{"compound": "HfSc", "space_group": "P-6m2, no. 187", "method": "r2SCAN meta-GGA", "density [g/cm³]": 8.02, "energy above competing phases [meV/atom]": 43, "cohesive energy [eV/atom]": 5.18, "states at Fermi level [per eV per atom]": 1.36}
{"compound": "CaFe2O4-type Gd2BaO4", "method": "r2SCAN meta-GGA", "density [g/cm³]": 7.57, "energy above competing phases [meV/atom]": -32, "cohesive energy [eV/atom]": 6.54}
{"compound": "BiYCs3Sb", "space_group": "Pmmm, no. 47", "method": "r2SCAN meta-GGA", "density [g/cm³]": 4.22, "energy above competing phases [meV/atom]": 316, "cohesive energy [eV/atom]": 2.31, "states at Fermi level [per eV per atom]": 0.56}
{"compound": "BaCN2", "space_group": "R-3m, no. 166", "method": "r2SCAN meta-GGA", "density [g/cm³]": 3.60, "lab value": "BaCN2 (orthorhombic, Pn21a or Pnma): density 3.11 g/cm³ (single crystal, X-ray density, X-ray diffraction)"}
{"compound": "ordered Hg0.75Cd0.25Te", "space_group": "P-43m, no. 215", "method": "r²SCAN+rVV10", "density [g/cm³]": 7.32, "energy above competing phases [meV/atom]": 4, "cohesive energy [eV/atom]": 1.94}
{"compound": "Au2Y", "space_group": "I4/mmm, no. 139", "method": "r2SCAN meta-GGA", "density [g/cm³]": 12.81, "mean distance to the nearest neighbour [Å]": 2.992, "lattice constant a [Å]": 3.727, "lattice constant c [Å]": 9.015, "mean distance from the Y site to its 10 nearest neighbours [Å]": 3.025, "lab value": "a = 3.691, c = 8.959 Å (MoSi2 type)"}
{"compound": "TiMg2S4", "space_group": "Imma, no. 74", "method": "rev-vdW-DF2", "density [g/cm³]": 2.63, "energy above competing phases [meV/atom]": 83}
{"compound": "Ga5Mn2Hf", "space_group": "I4/mmm, no. 139", "system": "spins alternating (101) planes", "method": "r2SCAN meta-GGA", "density [g/cm³]": 8.457, "mean distance to the nearest neighbour [Å]": 2.665}